DFT results

HSE06 + spin-orbit coupling run on BaHfF6 (Cmme), electrons finished: Seebeck coefficient at 600 K (doping 1e+18 per cm³) = -722 μV/K, Seebeck coefficient at 600 K (doping 1e+19 per cm³) = -525 μV/K, Seebeck coefficient at 600 K (doping 1e+20 per cm³) = -330 μV/K, Seebeck coefficient at 600 K (doping 1e+21 per cm³) = -161 μV/K
r2SCAN + spin-orbit coupling run on Sc2Te3 (P-31c, No. 163), electron carriers (remark: The undoped crystal's own electrons and holes change the coefficient by 10 μV/K or more up to 10¹⁹ per cm³ at 300 K, up to 10²⁰ at 600 K and up to 10²⁰ at 900 K, and the second set's often at heavier doping and lower temperature too. Those values, of which some even have their sign reversed, hang on the gap, and on giving electrons and holes the same relaxation time. r2SCAN usually makes a gap too narrow. HSE06 gives these bands a gap of 0.54 eV) finished: Seebeck coefficient at 600 K (doping 1e+18 per cm³) = 129 μV/K, Seebeck coefficient at 600 K (doping 1e+19 per cm³) = 56 μV/K, Seebeck coefficient at 600 K (doping 1e+20 per cm³) = -268 μV/K, Seebeck coefficient at 600 K (doping 1e+21 per cm³) = -124 μV/K